First-principles data

[r2SCAN+U+rVV10] Cs₃TiBr₆ [C2/c, #15]: modulus of elasticity in shear = 5.0 GPa, modulus of elasticity in tension = 13.2 GPa, Poisson ratio = 0.31, density = 3.79 g/cm^3, bulk modulus under hydrostatic loading = 8.9 GPa, universal anisotropy index (5G_V/GR + KV/KR − 6) = 2.3
[r2SCAN] Sc₂Fe₃Sn [P6₃/mmc, #194]: distance between nearest iron atoms = 2.40 angstrom, minimum iron–tin bond distance d_min = 2.67 angstrom, minimum scandium–iron bond distance d_min = 3.02 angstrom
[r2SCAN+rVV10] Hg2Sb3I [C2/c]: distance to the convex hull = 0.0 meV per atom, cohesion energy = 2.01 eV atom⁻¹, density = 7.61 g/cm^3, E_form (SOC) = -0.123 eV atom⁻¹
[r2SCAN] YbAlO3 [Pnma]: zz component of the Al electric-field-gradient tensor in its principal axis system = 0.53 ×10²¹ V/m², EFG asymmetry parameter η at the Al site = 0.39, Al quadrupolar coupling constant CQ (absolute value) = 1.87 MHz, max. NQR freq. (Al) = 0.547 MHz
[PBEsol] GaAlBP3 [P3m1], +1.5% biaxial strain in the (0001) plane, other dimensions held: computed band gap Eg = 0.93 eV
[rev-vdW-DF2] Mo₂STe₃ [Pm, #6]: formation energy per atom = -0.42 eV atom⁻¹
[r2SCAN+rVV10] InSiTe3 [C2/m], at 600 K: κ_lat (a axis) = 1.5 W/mK, b-axis lattice thermal conductivity = 1.5 W/mK, κ_lat (c axis) = 0.58 W/mK
[r2SCAN] BaAu₃TlIn₂ [Pm, #6]: average distance from In to its 7 nearest neighbors = 2.986 angstrom, average distance from Tl to its 7 nearest neighbors = 3.061 angstrom